Simulation summary

Q: What does r²SCAN+rVV10 give for MgCdSn2P4 (I-4)?
A: The mean on-site interatomic force constant (IFC) for Mg is 105 N/m, the mean on-site interatomic force constant (IFC) for Cd is 94 N/m, the mean on-site interatomic force constant (IFC) for Sn is 188 N/m and the mean on-site interatomic force constant (IFC) for P is 160 N/m.

Task: estimate the r2SCAN result for Zn2Cd3Se2Te3 (Imm2, #44) (pressurized to 2 GPa).
Answer: lowest ω_opt(Γ) (< 0 if imaginary) 26.24 cm-1

Q: What does r²SCAN+U+rVV10 give for TlMnBrCl2 (P4/mmm, #123)?
A: The Mn spin moment magnitude (with SOC) is 4.41 μ_B.

Q: What does r²SCAN+rVV10 give for amorphous Zn23.5Si12.3Ge5.3O58.8 (remark: a learned potential made the glass; this method failed its lab check; its conductivities tend to be low)?
A: The AF thermal conductivity at 100 K is 0.401 W/(m K), the AF thermal conductivity at 150 K is 0.508 W/(m K), the AF thermal conductivity at 200 K is 0.574 W/(m K), the AF thermal conductivity at 250 K is 0.619 W/(m K), the AF thermal conductivity at 400 K is 0.694 W/(m K) and the AF thermal conductivity at 500 K is 0.719 W/(m K).

Task: estimate the r2SCAN result for LaY2Pt (Pnma).
Answer: ρ 7.15 g/cc, formation energy with respect to competing phases 23 meV per atom, cohesive energy E_c 5.19 eV per atom and density of states at the Fermi level 0.80 per eV per atom

Task: estimate the r2SCAN result for ZnPdPt2O6 (Cmmm).
Answer: shear modulus 60.1 GPa, modulus of elasticity 165 GPa, Poisson's ratio ν 0.37, ρ 9.80 g/cc, B 216 GPa and A^U 5.4

Q: What does r²SCAN with HSE06's shift give for amorphous Si13.7Al10.2Ca9B6.2O60.9 (remark: a learned potential made the glass)?
A: The calculated Tauc-plot optical bandgap is 6.645 eV and the RI at 633 nm is 1.582.

Q: What does HSE06 give for Pd3Se2 (R32)?
A: The DOS within ~0.4 eV of E_F is 0.289 states/eV per atom and the Γ-point frequency of the computational cell's topmost phonon branch is 219.5 cm-1.

Q: What does r²SCAN+rVV10 shifted to the HSE06 gap give for K2InNpBr8 (P2/m, #10)?
A: The 589 nm refractive index along an indicatrix axis inclined at 27° to a is 1.78, the RI at 589 nm (29° from the c axis) is 1.88 and the b-axis refractive index at 589 nm is 1.93.

Task: estimate the Meep, on r²SCAN result for La6FePb2 (Fm-3m).
Answer: WGP extinction ratio at 193 nm 6.0 dB and wire grid polarizer transmission (193 nm) 27 %

Q: What does r²SCAN+rVV10 give for a (001) slab of Ge2Si2IBr (P2/m, #10)?
A: The surface energy σ is 0.13 J m-2.

Task: estimate the r2SCAN result for Zn2SnSiN4 (I-4, #82) (300 K).
Answer: frequency below which phonons contribute 50% of κ_L in 100 nm grains 97 cm-1 and frequency below which phonons contribute 90% of κ_L in 100 nm grains 160 cm-1

Q: What does r²SCAN+rVV10 give for tantalum tetratelluride (110) (P4/mcc) on a lanthanum nitride (100) (Fm-3m) substrate (remark: this method failed a lab check: work of separation)?
A: The work of separation W_sep is 0.729 J m-2.

Task: estimate the HSE06 + SOC result for mobile holes (h⁺) in Ca2V2O7 (C2/m, #12).
Answer: max. power factor/τ (T = 300 K) 14 ×10¹⁰ W/(m K² s), max. power factor/τ (T = 600 K) 20 ×10¹⁰ W/(m K² s) and max. power factor/τ (T = 900 K) 21 ×10¹⁰ W/(m K² s)

Task: estimate the PBEsol result for a (10-10) slab of MgSc2N (P6_3/mmc, #194) (film thickness 11.1 Å).
Answer: surface energy σ 1.50 J m-2

Q: What does r2SCAN give for V2Pd5Pt (I4/mmm, #139) (remark: not the ground state)?
A: The lowest ω_opt(Γ) (< 0 if imaginary) is 48.95 cm-1.